r2SCAN gives Fe4 Ga8 Ti1 (space group I4/mmm) a net magnetic moment μ of 0.49 μ_B/atom.
r2SCAN predicts that Al2 Pd5 Y1 (space group I4/mmm) has an EPC constant λ of 0.13, a relative contribution of the three lowest phonon branches to λ of 23 %, a critical temperature for superconductivity of 0.00 K, an anisotropic superconducting transition temperature of 0.00 K, an electronic heat capacity coefficient renormalised by electron-phonon coupling of 4.9 mJ/(K² mol of formula units) and a total DOS at the Fermi level (both spins) of 0.23 per eV per atom.
r2SCAN and r2SCAN+rVV10 gives Br6 O1 Sr4 (space group P6_3mc) a largest linear electro-optic coefficient of 0.61 pm/V, a (n³r)_max of 3.66 pm/V and a maximum electro-optic figure of merit n³r/ε (ε along the field) of 0.45 pm/V.
r2SCAN+rVV10 gives ZnSiAs2(100) (I-42d) grown on Si3Ge(110) (P-4m2) [diamond structure (100)], fit 2 a shortest interatomic distance across the interface of 2.31 angstrom.
GFN1-xTB (tight binding) gives Br4 Cu2 Zn1 (space group P-42m) (external pressure of 3 GPa) a cell volume per atom of 24.4 Å^3/atom.
r2SCAN gives ordered Hf0.5Ti0.5Au (space group P4mm) a NN Ti–Au separation of 2.75 angstrom and a NN Hf–Au separation of 2.83 angstrom.
r2SCAN predicts that a (0 0 1)-oriented surface of Ba1 Pd1 Si3 (space group I4mm) (Pd-terminated, with 2 Si beneath) has an E_vac − EF of 4.69 eV.
r2SCAN gives hexagonal Sb2Te (space group P-3m1) (-1.6% uniaxial strain along [1-100]) a density of states within about 0.2 eV of the Fermi energy of 0.074 states/eV per atom.
HSE06 predicts that Li2BaPu2O7 (space group I4/mmm) has a theoretical minimum direct energy gap of 2.73 eV.
r2SCAN gives TiFe2Al5 (space group I4/mmm) a stiffness coefficient c11 of 189 GPa, a stiffness coefficient c12 of 106 GPa, a stiffness coefficient c13 of 81.2 GPa, a stiffness coefficient c33 of 203 GPa, a stiffness coefficient c44 of 98.0 GPa and a stiffness coefficient c66 of 119 GPa.
r2SCAN gives La1 Sn2 (space group Cmmm) a plasma frequency along the a axis of 4.8 eV, a plasma frequency along the b axis of 3.4 eV and a plasma energy along the c axis of 4.2 eV.
r2SCAN predicts that Hf1 In1 Pt1 (space group P-62m) has a stiffness coefficient c11 of 259 GPa, a stiffness coefficient c12 of 128 GPa, a stiffness coefficient c13 of 123 GPa, a stiffness coefficient c33 of 198 GPa and a stiffness coefficient c44 of 88.9 GPa.
r2SCAN gives Tb3SiBr3 (space group I4132) an intrinsic resistivity at 300 K of 88.0 μΩ-cm.
PBEsol gives Cd1 F6 Na2 Zn1 (space group Fm-3m) a formation energy per atom of -2.32 eV per atom.
HSE06+D3(BJ) gives C7H7NO3S (space group P-1) a theoretical E_gap of 2.95 eV.
r2SCAN gives potassium thioarsenite (space group P2_13) (remark: signs depend on the cell's orientation) a second harmonic generation (SHG) coefficient d14 of -0.50 pm/V.
r2SCAN gives Cu3 Mo13 (space group Amm2) an a-axis length of 6.308 angstrom, a b-axis lattice constant of 8.776 angstrom, a unit-cell edge length c of 8.688 angstrom, a calculated density of 9.929 g/cm3, a nearest-neighbor distance averaged over all atoms of 2.648 angstrom and a minimum first-shell distance around Mo of 2.671 angstrom.
r2SCAN+rVV10 gives amorphous (Ti0.39Hf0.37Zr0.24)O2 (remark: a learned potential made the glass) an electronic dielectric constant εel of 4.84 and a static relative permittivity of 21.8.
r2SCAN+SOC predicts that conduction electrons in Al1 Na1 O4 Si1 (space group P2_13) has a thermoelectric power at 900 K and a carrier density of 1e+18 cm⁻³ of -552 μV/K, a thermoelectric power at 900 K and a carrier density of 1e+19 cm⁻³ of -355 μV/K and a thermoelectric power at 900 K and a carrier density of 1e+20 cm⁻³ of -171 μV/K.
r2SCAN gives a N(C)⁰ center (next to 3 Ti and 3 W) in C4 N1 Ti4 W1 (space group R-3m) (40-atom host supercell) a density of states within about 0.4 eV of the Fermi energy of 0.269 states/eV per atom.
r2SCAN+rVV10 predicts that BaAgVS4 (space group P21/m) has a theoretical E_gap of 1.12 eV.
r2SCAN gives ErGa2 (space group P6/mmm) a ħω_p (intraband, unscreened) of 5.02 eV, a lowest principal unscreened plasma frequency of 4.39 eV, a lowest plasmon energy of 14.37 eV, a fraction of incident sunlight absorbed by an opaque specimen of 49 %, a daylight transmittance of a 10 nm film of 26 % and a hyperbolic bandwidth of 0.00 eV.
r2SCAN+rVV10 gives Co(0001) deposited on MoO2(100) (remark: this method failed its lab check) a separation work of 1.92 J/m^2, a work of adhesion (limited to the metal's work of cohesion) of 1.92 J/m^2 and a contact angle θ of 104 °.
SOGGA predicts that oxygen (space group P4_2/mnm) has a photon energy at which the absorption coefficient reaches 10 μm⁻¹ of 6.515 eV, a spectral reflectance at 589 nm of 2.511 %, a n(589 nm) of 1.377, an Im(ñ) at 589 nm of 0.000, a n(193 nm) of 1.955 and an Im(ñ) at 193 nm of 0.074. When O2 (solid) is measured, the refractive index is 1.25 (4 K).